First-principles data

Sr$_3$Ca$_3$Co$_2$CuAl$_3$ (space group Cm)
functional: r2SCAN
ρ: 2.948 g/cm^3
average distance from each atom to its closest neighbor: 2.763 angstrom
lattice parameter along the a axis: 7.279 angstrom
cell parameter along the b axis: 12.61 angstrom
lattice constant c: 8.283 angstrom
interaxial angle β in the conventional cell: 107.0 °

CsTlSb (space group P-1)
functional: r²SCAN+rVV10
position of the reflectivity dip: 700 nm
dip reflectance: 31 %

PtTe$_2$ (space group I4/mmm)
functional: r²SCAN+rVV10
enthalpy of formation: 0.17 eV/atom
measured: PtTe2 (P-3m1): formation enthalpy -0.202 eV/atom (298 K)

TiVMo$_2$N$_4$ (space group P3m1), (11-20) surface plane, 4.2 Å thick film
functional: r2SCAN
computed band gap: 0.00 eV

Nb$_2$O$_5$–TiO$_2$ glass (39.9 mol% Nb$_2$O$_5$, 60.1 mol% TiO$_2$)
functional: r²SCAN+rVV10
remark: a learned potential made the glass
optical relative permittivity ε$_{opt}$: 4.91
static dielectric constant κ: 26.3

PbSnSe2 (space group P4/mmm), -1.6% biaxial strain in the (001) plane
functional: PET-OMAD-S (machine-learned potential)
minimum optical phonon frequency ω$_{min}$ at the Γ point (imaginary modes negative): -45.13 1/cm

Cd$_x$Zn$_{1-x}$S (x = 0.625) (space group P6$_3$mc), random solid solution
functional: HSE06
computed band gap with SOC: 2.54 eV
computed band gap bowing parameter: 0.68 eV

NaAgTc2O8 (space group P-3m1)
functional: r2SCAN
E$_{hull}$: 40 meV/atom
cohesive energy of the solid: 4.73 eV/atom
ρ: 3.76 g/cm^3

Cs$_6$GaSb$_3$ (space group P2$_1$/m), (10-1) surface plane, outermost layer Cs, subsurface 2 Cs, Sb, Cs and 2 Sb
functional: r²SCAN+rVV10
outward relaxation of surface Cs atoms relative to the slab center: -0.22 angstrom

Pb$_2$MnO$_4$ (space group P-42$_1$c)
functional: HSE06
maximum absolute local magnetic moment on Mn (atomic-sphere integration): 2.63 Bohr magnetons

I4/mmm Ca4As2O(001) on P42/m PdS(001)
functional: r²SCAN+rVV10
work per unit area to separate the interface into two free surfaces: 1.56 J m-2
shortest film–substrate distance: 2.37 angstrom
interface dipole Δ: -1.35 eV

Co2B (space group I4/mcm)
functional: r2SCAN
absolute value of the nuclear quadrupole coupling constant of boron: 0.695 MHz
highest-frequency B NQR line: 0.347 MHz

Ge$_3$S$_2$Se$_4$ (space group P-3m1)
functional: vdW-DF2
mean atomic volume: 25.5 A^3/atom

Er$_2$FeGa$_8$ (space group P4/mmm)
functional: r2SCAN
remark: 4f moments left out
maximum magnetic moment on an individual atom: 2.00 Bohr magnetons
J$_s$: 0.00 T
absolute spin polarisation at the Fermi level: 0.00 %
magnetic energy difference ΔE = E$_{other}$ − E$_{FM}$ (lowest-energy other order): -169 meV per magnetic atom

Li2BeF4 (space group R-3)
functional: MS2
enthalpy of formation: -3.09 eV/atom
measured: formation enthalpy -2274 kJ/mol, or -3.367 eV/atom (298 K)

Cu$_2$CdSnSeS$_3$ (space group Cm)
functional: r2SCAN
bulk modulus B$_0$: 69 GPa

KCuTe$_2$ (space group P4/nmm)
functional: r2SCAN
mean atomic volume: 29.3 A^3/atom

Ra$_4$CaCu$_2$O$_6$(CO$_3$) (space group Amm2)
functional: r²SCAN+U
E$_{hull}$: 0.0 meV/atom
ρ: 7.13 g/cm^3
ΔE$_f$ with SOC: -2.290 eV/atom

Y$_4$IrSe$_3$ (space group Cmmm)
functional: HSE06
maximum absolute local magnetic moment on Y (atomic-sphere integration): 0.13 Bohr magnetons

V2CuSb3 (space group P-4m2)
functional: r2SCAN
size of the spin moment per vanadium atom with spin-orbit interaction included: 1.16 Bohr magnetons
net spin magnetisation including spin-orbit coupling: 2.16 μB per formula unit

orthorhombic La$_2$Ti$_2$O$_7$ (space group Cmc2$_1$)
functional: r2SCAN
electron occupation of the 5d subshell per lanthanum atom: 1.1
centroid of the occupied La 5d PDOS (E$_{VBM}$ = 0): -2.57 eV
electron occupation of the 4f subshell per lanthanum atom: 0.2
centroid of the occupied La 4f PDOS (E$_{VBM}$ = 0): -1.41 eV
electron occupation of the 3d subshell per titanium atom: 2.0
centroid of the occupied Ti 3d PDOS (E$_{VBM}$ = 0): -2.82 eV

K$_2$NiO$_2$ (space group I4/mmm)
functional: HSE06
electronic contribution to the dielectric constant: 2.78
index of refraction (n): 1.67
refractive index anisotropy (Δn): 0.179
reflectance in the transparent region below the gap: 0.063
α$_{el}$: 8.75 Å³ per formula unit

GaBN$_2$ (space group P-4m2)
functional: WC
remark: doubtful: it includes the strain energy of another functional's geometry
energy relative to the composition-weighted average of BN and GaN in their F-43m forms: 334.3 meV/atom

Ag$_2$ScTe$_3$ (space group P2$_1$/m)
functional: r²SCAN+rVV10
mean atoms-in-molecules (AIM) basin volume for Ag: 21.0 Å^3
mean atoms-in-molecules (AIM) basin volume for Sc: 11.7 Å^3
mean atoms-in-molecules (AIM) basin volume for Te: 37.9 Å^3

Pd$_3$Pt$_2$Au$_3$ (space group Immm)
functional: r2SCAN
ρλ along the worst axis: 9.35 ×10⁻¹⁶ Ω m²

W$_3$Ru$_3$Cd (space group Cm)
functional: r2SCAN
mean atomic volume: 15.7 A^3/atom

CuAgZn$_6$ (space group P4/mmm)
functional: r2SCAN
ρλ along the worst axis: 10.9 ×10⁻¹⁶ Ω m²

La$_2$SiO$_4$Se (space group Pbcm)
functional: r2SCAN
pressure derivative of the band gap: 37.7 meV/GPa
computed band-gap deformation potential dE_g/d ln V: -3.90 eV
computed dE_g^dir/d ln V: -4.68 eV
bulk modulus (K): 103 GPa

Rh$_4$Pt$_2$Sn$_2$B (space group I4/mmm)
functional: r2SCAN
bulk modulus B$_0$: 217 GPa

Lu$_2$MgWO$_6$ (space group P1)
functional: r²SCAN+U shifted to the HSE06 gap
computed absorption onset relative to the band gap: 0.07 eV
direct-transition absorption onset at α = 10 × 10⁴ cm⁻¹: 4.29 eV
α at 589 nm (direct transitions only): 0.31 per μm
theoretical maximum power conversion efficiency of a 0.5 μm thick solar cell from direct absorption: 9.9 %

Rb$_2$ReF$_6$ (space group P-3m1), cell parameters taken from K$_2$ReF$_6$
functional: OFR2
maximum atom-resolved spin moment: 2.486 Bohr magnetons

Sc$_3$Mg$_2$In$_3$ (space group Immm)
functional: r2SCAN
total magnetic moment per atom: 0.00 μB/atom